{"compound": "BaRh₄Sb₁₂", "space_group": "Im-3", "method": "PBEsol, quasi-harmonic to first order, at constant pressure, with the electrons' part, if any", "PBEsol specific heat at constant pressure at room temperature [J/(mol K)]": 418}